[r²SCAN] PuOsB4 [Pbam]: absolute local spin moment on Pu including SOC = 4.05 μB
[HSE06 + spin-orbit coupling] Ga3BN4 [Cm, monoclinic], holes: Seebeck coefficient at room temperature and a carrier concentration of 1e+18 cm⁻³ = 493 μV/K, Seebeck coefficient at room temperature and a carrier concentration of 1e+19 cm⁻³ = 298 μV/K, Seebeck coefficient at room temperature and a carrier concentration of 1e+20 cm⁻³ = 124 μV/K, Seebeck coefficient at room temperature and a carrier concentration of 1e+21 cm⁻³ = 53 μV/K
[r2SCAN+U] MnCs3F7 [P4/mbm, tetragonal]: C11 = 31.0 GPa, C12 = 23.5 GPa, C13 = 20.8 GPa, C33 = 51.2 GPa, C44 = 16.4 GPa, C66 = 15.2 GPa
[PBEsol] ZnLiGe [F-43m, cubic] (remark: without LO-TO splitting): ω_max(Γ) = 450 cm-1
[r2SCAN with HSE06 band edges] GaIn2Cu3Se6 [C2, monoclinic], Mg at the Cu position, site 2b at 0 0.25 0.5, in the growth that favours it most: formation energy (E_F = E_g/2) = 0.10 eV
[r²SCAN] Co2FeTa2Ti5 [P4/mbm, tetragonal]: average volume of titanium atoms by Bader partitioning = 10.7 Å³, average volume of tantalum atoms by Bader partitioning = 21.4 Å³, average volume of iron atoms by Bader partitioning = 19.2 Å³, average volume of cobalt atoms by Bader partitioning = 17.5 Å³
[r²SCAN] HfV3B4 [Pmm2]: C11 = 583 GPa, C12 = 113 GPa, C13 = 107 GPa, C22 = 470 GPa, C23 = 147 GPa, C33 = 479 GPa
[r²SCAN] SnTa3(PO4)6 [R3], 119Sn Mössbauer spectrum: Sn isomer shift relative to CaSnO3 or SnO2 = -0.37 mm/s, QS(Sn) = -0.07 mm/s, electric field gradient V_zz at Sn = 0.82 ×10²¹ V/m², EFG asymmetry parameter η at the Sn site = 0.00
[HSE06] NbMoRuC [P-6m2], Ta substituting for Nb, 1 in 8: substitutional energy = -0.14 eV
[HSE12s] Al3Zr2Ge [Pmm2, orthorhombic]: atomic volume = 18.0 Å3/atom
[r²SCAN] Cu2ThP2 [P-3m1, trigonal]: band center ε_3p − E_VBM of occupied P states = -3.51 eV
[r²SCAN] NbAlBa2O6 [Fm-3m, cubic]: m_e* (DOS) = 7.5 m_e, N_c at room temperature = 5.1e+20 cm⁻³, energy of the next conduction band above the lowest one = 0.00 eV, hole effective mass = 2.0 m_e, hole density-of-states effective mass = 6.7 m_e, valence-band effective DOS at room temperature = 4.3e+20 cm⁻³
[r²SCAN] In3Pd12Y [P4/mmm, tetragonal]: electron occupation of the 4d subshell per yttrium atom = 2.0, centre of gravity of the occupied Y 4d states with respect to the Fermi energy = -2.67 eV, electron occupation of the 4d subshell per palladium atom = 9.3, centre of gravity of the occupied Pd 4d states with respect to the Fermi energy = -2.47 eV, electron occupation of the 5s subshell per indium atom = 1.1, centre of gravity of the occupied In 5s states with respect to the Fermi energy = -5.83 eV
[HSE06 + spin-orbit coupling] Zn2OSe [I-42d], holes: Seebeck coefficient at room temperature and a carrier concentration of 1e+18 cm⁻³ = 698 μV/K, Seebeck coefficient at room temperature and a carrier concentration of 1e+19 cm⁻³ = 500 μV/K, Seebeck coefficient at room temperature and a carrier concentration of 1e+20 cm⁻³ = 303 μV/K, Seebeck coefficient at room temperature and a carrier concentration of 1e+21 cm⁻³ = 120 μV/K
[HSE06] baddeleyite-type HfO2, Ca–Ti complex (Ca_Hf–Ti_Hf) (remark: the host may rearrange around Ca_Hf–Ti_Hf(0)): (2-/0) CTL above the VBM = 1.27 eV, (2-/0) CTL below the CBM = 4.42 eV
[r2SCAN+rVV10] Bi5La8As [I-4, tetragonal]: DOS at the Fermi level = 0.91 per eV per atom
[r²SCAN] WO3 [P-421m, tetragonal], +4.5% shear strain between [110] and [001]: E_strain = 5.598 meV atom⁻¹, τ_shear = 2.838 GPa
[r²SCAN] Fe21Mn2B6 [Fm-3m, cubic], (110) surface plane, terminated by Mn2Fe7B2 over Fe: vacuum work function = 4.38 eV
[PBEsol] Pb4Al4Sc3Y [Cm, monoclinic], on the lattice of YSc3Al4Ge4: minimum optical phonon frequency ω_min at the Γ point (imaginary modes negative) = 64.01 cm-1
[r²SCAN] SnAuPdCa [F-43m, cubic]: electron occupation of the 5p subshell per tin atom = 3.2, centre of gravity of the occupied Sn 5p states with respect to the Fermi energy = -3.07 eV
[r2SCAN+rVV10] Bi5Pt2Sr4 [P2/m, monoclinic]: interband part of Im ε(ω) at a photon energy of 0.5 eV = 45, interband part of Im ε(ω) at a photon energy of 0.75 eV = 43, interband part of Im ε(ω) at a photon energy of 1 eV = 27, interband part of Im ε(ω) at a photon energy of 1.25 eV = 20, interband part of Im ε(ω) at a photon energy of 1.5 eV = 17, interband part of Im ε(ω) at a photon energy of 2 eV = 11
[HSE06] SnTlScBr6 [P312, trigonal], +1.5% uniaxial strain along [1-100], other dimensions held: calculated band-gap energy = 3.56 eV
[r2SCAN+U] In5Ce2Cl12 [C2/m, monoclinic]: atomic volume = 29.3 Å3/atom
[r²SCAN] Np3CaK4O12 [Im-3m, cubic]: absolute local spin moment on Np including SOC = 0.89 μB
[r2SCAN+rVV10] C5H4N2O5Sr [P21/c, monoclinic]: average volume of strontium atoms by Bader partitioning = 16.4 Å³, average volume of carbon atoms by Bader partitioning = 7.0 Å³, average volume of oxygen atoms by Bader partitioning = 15.1 Å³, average volume of nitrogen atoms by Bader partitioning = 13.0 Å³, average volume of hydrogen atoms by Bader partitioning = 3.1 Å³
[r²SCAN] Rh4RuTi5 [P4/mmm, tetragonal]: average volume of titanium atoms by Bader partitioning = 9.5 Å³, average volume of ruthenium atoms by Bader partitioning = 20.1 Å³, average volume of rhodium atoms by Bader partitioning = 19.8 Å³
[r²SCAN] Ca3Si2P4 [P21/c, monoclinic]: bulk modulus = 62 GPa
[r²SCAN] Li2Sn(OH)6·2H2O [P21/c, monoclinic]: enthalpy of formation = -1.36 eV per atom
[r²SCAN] In2Mg9N8 [C2, monoclinic], interstitial Ag atom: change in cell volume induced by one extra silver atom = 10.8 Å³, total magnetic moment of the cell with one extra Ag atom relative to the pristine cell = 0.00 μB
[r2SCAN+rVV10] Mn3Te8 [R-3, rhombohedral]: absolute local spin moment on Mn including SOC = 4.25 μB, net spin moment μ_S from a spin-orbit calculation = 13.00 μB per formula unit
[r2SCAN+rVV10] N3SO2F [Cc, monoclinic]: E_hull = 343 meV atom⁻¹, E_coh per atom = 3.94 eV per atom, D_calc = 2.18 g/cm³
[r²SCAN] Al2SrGe2O8 [C2/c, monoclinic]: hole effective mass along [10−1] = 4.3 m_e, b-axis hole effective mass = 15 m_e, hole effective mass at 25° from [101] = 21 m_e